Compound	Symmetry	Method	Total magnetic moment per atom [μ_B/atom]
Cu<sub>2</sub>La<sub>2</sub>O<sub>5</sub>	Cc, #9	r2SCAN+U	0.00